Crystal & Space group & Theory & Result \\
\hline
Mg3NTe2 & Cm & r2SCAN+rVV10 & formation energy -0.72 eV/atom \\
LuCu2 intermetallic & Fd-3m & SevenNet-l3i5 (machine-learned potential) & lowest optical phonon at the zone centre (negative if imaginary) 88.96 cm⁻¹ \\